Simulation summary

crystal & symmetry & theory & bulk modulus K [GPa] & measured \\
\hline
Mg10Si3O14(OH)4 & Pnn2 & r2SCAN meta-GGA & 155 & Mg10Si3O14(OH)4 (superhydrous phase B, Pnnm): bulk modulus = 142.6 GPa (quartz pressure standard, diamond anvil cell) \\
Ca$_{6}$Ag$_{3}$Sn$_{5}$ & Cm & r2SCAN meta-GGA & 46 & - \\
SrWN3 & P21/c & r2SCAN+rVV10 & 87 & - \\
NaSrCa$_{2}$Nb$_{4}$O$_{12}$ & Pm & r2SCAN meta-GGA & 169 & - \\